{"formula": "LaGa5Pb", "sg": "P4/nmm", "xc": "PBEsol", "volume [Å3/atom]": 21.8}
{"formula": "tetragonal InIr4Sc5 (101)", "sg": "P4/mmm", "case": "film 9.2 angstroms in thickness", "xc": "LAK", "remark": "doubtful: it includes the strain energy of another functional's geometry", "γ_surf [J/m²]": 1.90}
{"formula": "SrMnSiO5", "sg": "P-1", "xc": "HSE06", "calculated minimum direct band gap [eV]": 2.99}
{"formula": "Li2Sr6Cr2ON8", "sg": "P-1", "case": "holes", "xc": "HSE06 + spin-orbit coupling", "thermopower at 600 K for a doping level of 1e+18 cm⁻³ [μV/K]": 760, "thermopower at 600 K for a doping level of 1e+19 cm⁻³ [μV/K]": 562, "thermopower at 600 K for a doping level of 1e+20 cm⁻³ [μV/K]": 364, "thermopower at 600 K for a doping level of 1e+21 cm⁻³ [μV/K]": 168}